Computed values

Task: estimate the r2SCAN+D4 result for the tantalum sulfide TaS3 in C2/m.
Answer: barrier height for layer gliding 2.19 meV/Å² and barrier height for layer gliding (at the higher-barrier gap where there are two) 2.19 meV/Å²

Q: What does r2SCAN+rVV10 give for BiRuO5 in P1?
A: The barrier height for layer gliding is 5.45 meV/Å².

Q: What does r2SCAN+rVV10 give for Co3TeO8 in R-3m?
A: The barrier height for layer gliding is 2.05 meV/Å² and the barrier height for layer gliding (at the higher-barrier gap where there are two) is 2.05 meV/Å².

Task: estimate the r2SCAN+rVV10 result for the yttrium chloride YCl in R-3m.
Answer: barrier height for layer gliding 1.09 meV/Å² and barrier height for layer gliding (at the higher-barrier gap where there are two) 1.09 meV/Å²

Task: estimate the r2SCAN+rVV10 result for the scandium indium selenide ScIn2Se4 in R-3m.
Answer: barrier height for layer gliding 1.75 meV/Å² and barrier height for layer gliding (at the higher-barrier gap where there are two) 1.75 meV/Å²

Q: What does r2SCAN+D4 give for Si2Te in Cmcm?
A: The barrier height for layer gliding is 4.89 meV/Å² and the barrier height for layer gliding (at the higher-barrier gap where there are two) is 4.89 meV/Å².

Q: What does vdW-DF3-opt2 give for NbTeSe in R3m?
A: The barrier height for layer gliding is 2.64 meV/Å² and the barrier height for layer gliding (at the higher-barrier gap where there are two) is 2.64 meV/Å².

Task: estimate the r2SCAN result for the gadolinium thorium telluride GdThTe6 in Amm2.
Answer: barrier height for layer gliding 2.04 meV/Å² and barrier height for layer gliding (at the higher-barrier gap where there are two) 2.04 meV/Å²